crystal	space group	case	method	remark	result
triclinic Nb<sub>2</sub>Se<sub>9</sub>	P-1	F substituting for Se (F<sub>Se</sub>), site 2i at 0.23 0.43 0.09	r2SCAN+rVV10 with HSE06 band edges	further charges may be stable	zero-phonon line for electron capture in charge state 0 0.88 eV; Franck–Condon shift for electron capture at charge 0 0.22 eV; average phonon energy for electron capture in charge state 0 26 meV; vertical emission energy for radiative electron capture by the 0 state 0.66 eV
Bi2CuSbO6	P21/c	N on O's site, site 4e at 0.36 0.05 0.23	r2SCAN with HSE06 band edges	further charges may be stable	zero-phonon line for electron capture in charge state 0 2.17 eV; Franck–Condon shift for electron capture at charge 0 0.55 eV; average phonon energy for electron capture in charge state 0 41 meV; Huang–Rhys factor S (lower bound, electron capture, q = 0) 13.3; classical NMP barrier (e⁻ capture, initial charge state 0) 1.18 eV; vertical emission energy for radiative electron capture by the 0 state 1.62 eV
monoclinic Cu(C<sub>4</sub>H<sub>4</sub>N<sub>2</sub>)(SCN)	P2<sub>1</sub>	H vacancy (V<sub>H</sub>), site 2a at 0.38 0.57 0.39	r2SCAN+rVV10 with HSE06 band edges	-	E<sub>ZPL</sub> (hole capture, initial charge -1) 1.64 eV; lattice relaxation energy for hole capture by the -1 charge state 0.45 eV; free-to-bound emission peak (radiative hole capture, initial q = -1) 1.19 eV
hexagonal LiBaAs	P-6m2	Eu substituting for Li (Eu<sub>Li</sub>)	r2SCAN+rVV10 with HSE06 band edges	further charges may be stable	E<sub>ZPL</sub> (hole capture, initial charge 0) 0.68 eV; lattice relaxation energy for hole capture by the 0 charge state 0.50 eV; average phonon energy ⟨ħω⟩ for hole trapping at a defect of charge 0 13 meV; Huang–Rhys factor S (lower bound, hole capture, q = 0) 39.6; crossing-point barrier for nonradiative multiphonon hole capture by the center in charge state 0 0.02 eV
hexagonal delafossite copper scandium oxide	-	C substituting for O (C<sub>O</sub>)	r2SCAN with HSE06 band edges	further charges may be stable	zero-phonon line for electron capture in charge state 0 1.92 eV; Franck–Condon shift for electron capture at charge 0 0.56 eV; average phonon energy for electron capture in charge state 0 57 meV; Huang–Rhys factor S (lower bound, electron capture, q = 0) 9.8; classical NMP barrier (e⁻ capture, initial charge state 0) 0.83 eV; vertical emission energy for radiative electron capture by the 0 state 1.36 eV
Sc2W3O12	Pbcn	Cl on O's site, site 8d at 0.17 0.36 0.2	r2SCAN with HSE06 band edges	-	E<sub>ZPL</sub> (hole capture, initial charge 0) 4.12 eV; lattice relaxation energy for hole capture by the 0 charge state 1.30 eV; average phonon energy ⟨ħω⟩ for hole trapping at a defect of charge 0 68 meV; crossing-point barrier for nonradiative multiphonon hole capture by the center in charge state 0 1.54 eV; free-to-bound emission peak (radiative hole capture, initial q = 0) 2.83 eV; emission linewidth at room temperature for hole capture by the 0 charge state 0.75 eV
K2NiF4-type Ca2GeO4	I4/mmm	Li on Ca's site	r2SCAN with HSE06 band edges	-	zero-phonon line for electron capture in charge state 0 4.03 eV; Franck–Condon shift for electron capture at charge 0 1.43 eV; average phonon energy for electron capture in charge state 0 59 meV; classical NMP barrier (e⁻ capture, initial charge state 0) 1.19 eV; vertical emission energy for radiative electron capture by the 0 state 2.60 eV; spectral width of the emission at room temperature (e⁻ capture, initial q = 0) 0.76 eV
Sr4RhTaO8	Cmmm	O vacancy, site 4i at 0 0.16 0	r2SCAN with HSE06 band edges	further charges may be stable	zero-phonon line for electron capture in charge state +1 2.04 eV; Franck–Condon shift for electron capture at charge +1 0.79 eV; average phonon energy for electron capture in charge state +1 45 meV; Huang–Rhys factor S (lower bound, electron capture, q = +1) 17.5; classical NMP barrier (e⁻ capture, initial charge state +1) 0.50 eV; vertical emission energy for radiative electron capture by the +1 state 1.26 eV
Cu2MoS4	P-42m	Mo vacancy	r2SCAN+rVV10 with HSE06 band edges	-	zero-phonon line for electron capture in charge state +1 1.53 eV; Franck–Condon shift for electron capture at charge +1 0.05 eV; vertical emission energy for radiative electron capture by the +1 state 1.48 eV; spectral width of the emission at room temperature (e⁻ capture, initial q = +1) 0.12 eV
monoclinic SrP<sub>2</sub>	P2<sub>1</sub>/c	N substituting for P (N<sub>P</sub>), site 4e at 0.29 0.63 0.93	r2SCAN with HSE06 band edges	-	E<sub>ZPL</sub> (hole capture, initial charge -2) 1.11 eV; lattice relaxation energy for hole capture by the -2 charge state 0.48 eV; average phonon energy ⟨ħω⟩ for hole trapping at a defect of charge -2 24 meV; Huang–Rhys factor S (lower bound, hole capture, q = -2) 19.5; crossing-point barrier for nonradiative multiphonon hole capture by the center in charge state -2 0.21 eV; free-to-bound emission peak (radiative hole capture, initial q = -2) 0.64 eV
orthorhombic Si<sub>2</sub>(CN<sub>2</sub>)N<sub>2</sub>	Aea2	B substituting for C (B<sub>C</sub>)	DD-RSH-CAM	further charges may be stable	zero-phonon line for electron capture in charge state 0 4.83 eV; Franck–Condon shift for electron capture at charge 0 0.78 eV; average phonon energy for electron capture in charge state 0 108 meV; Huang–Rhys factor S (lower bound, electron capture, q = 0) 7.2; classical NMP barrier (e⁻ capture, initial charge state 0) 5.30 eV; vertical emission energy for radiative electron capture by the 0 state 4.05 eV
Zn2TiO4	P4322	interstitial O	r2SCAN with HSE06 band edges	-	E<sub>ZPL</sub> (hole capture, initial charge -1) 2.65 eV; lattice relaxation energy for hole capture by the -1 charge state 1.83 eV; free-to-bound emission peak (radiative hole capture, initial q = -1) 0.82 eV; emission linewidth at room temperature for hole capture by the -1 charge state 0.76 eV